First-principles data

1. monoclinic ZnGa2Se2S2 (C2), hole carriers: r2SCAN + spin-orbit coupling (PF/τ)_max (300 K) 16 ×10¹⁰ W/(m K² s), (PF/τ)_max (600 K) 44 ×10¹⁰ W/(m K² s), (PF/τ)_max (900 K) 66 ×10¹⁰ W/(m K² s)
2. Y11Nb3O24 (P1), electrons: r2SCAN + spin-orbit coupling (remark: The electrons are so heavy that they may hop rather than move in bands, which the calculation assumes) thermopower S with 1e+18 carriers/cm³ at 300 K -696 μV/K, thermopower S with 1e+19 carriers/cm³ at 300 K -498 μV/K, thermopower S with 1e+20 carriers/cm³ at 300 K -298 μV/K, thermopower S with 1e+21 carriers/cm³ at 300 K -88 μV/K
3. NiAs-type PtSn: rSCAN D(E) averaged from about 0.2 eV below to about 0.2 eV above EF 0.354 states/eV per atom, Fermi-surface average of vF 10.07 10⁵ m/s
4. rhombohedral Sc4Ag3Al (R-3m): r²SCAN scandium 3d density of states at the Fermi energy per eV per scandium atom 0.97, silver 4d density of states at the Fermi energy per eV per silver atom 0.077, aluminum 3p density of states at the Fermi energy per eV per aluminum atom 0.36
5. rhombohedral Ce2CI2 (R-3m): r2SCAN+rVV10 volume 29.4 A^3/atom
6. trigonal Cs2ZrF6 (P-3m1): r²SCAN first-order pressure coefficient of the electronic gap 4.6 meV/GPa, theoretical band-gap deformation potential dE_g/d ln V -0.11 eV, theoretical volume deformation potential of the minimum direct band gap -0.27 eV, bulk modulus B 24.4 GPa
7. (210)-oriented cubic BaPtAs surface, top layer Pt, then Pt and BaAs: r2SCAN+rVV10 perpendicular relaxation of the outermost platinum atoms away from the slab's central plane -0.81 angstrom
8. tetragonal MoCr2MnAl2 (P4mm), V_Al^{0} center, 1b site (0.5, 0.5, 0.18), under Al-rich conditions: r²SCAN unrelaxed defect formation energy 3.02 eV, total magnetic moment change ΔM -1.5 μB
9. monoclinic K2NaPuBr6 (P2_1/c): r2SCAN+rVV10 hull distance 28 meV per atom, cohesive energy (E_coh) 3.50 eV atom⁻¹, density ρ 4.18 g/cm^3, formation energy E_f calculated with spin–orbit coupling (SOC) -1.929 eV atom⁻¹
10. NaBi2FeO6 (R3): r2SCAN+U electron effective mass in the ab plane 0.62 m_e, me* along c 0.53 m_e
11. Cs4La3USe8 (R-3m): r2SCAN+rVV10 shifted to the HSE06 gap n∞ 2.28, electronic dielectric constant 5.21, optical constant n at 589 nm 2.29, birefringence in the long-wavelength limit 0.211, birefringence at 589 nm 0.086, energy at which direct absorption first reaches 1 per micrometre 1.34 eV
12. Li6NCl3 (P-3m1): PBEsol a-axis length 3.601 angstrom, unit-cell edge length c 12.38 angstrom
13. cubic Rb2GeF6: r2SCAN + spin-orbit coupling band gap Eg including spin-orbit coupling (r2SCAN) 7.33 eV
14. orthorhombic La2AgSn3 (Fmmm): r²SCAN volume-normalised absorption cross-section of a small spherical particle in water over 400–700 nm 15 μm²/μm³, volume-normalised absorption cross-section of a small spherical particle in water over 700–1350 nm 4.7 μm²/μm³
15. trigonal Cs2KPb3Po(CO3)2F3 (P3m1): HSE06 theoretical Eg 1.58 eV
16. trigonal Ba3P2O2Se6 (P-3m1), -1.5% isotropic strain within the (0001) plane: v2-sregTM theoretical Eg 1.21 eV